First-principles data

formula	space group	method	result
TiMo$_4$Ge$_3$	I4/mmm, no. 139	PET-OMat-S (machine-learned potential)	single-crystal elastic constant C44 75.16 GPa; Poisson's ratio from the Hill-averaged bulk and shear moduli 0.358; longitudinal sound velocity v$_l$ (polycrystalline) 5.340 km/s; v$_t$ (polycrystal) 2.510 km/s; Debye temperature from elastic constants 338.4 K
Li$_2$CeS$_3$	C2/c, no. 15	DFT-r2SCAN	elastic stiffness C46 0.2 GPa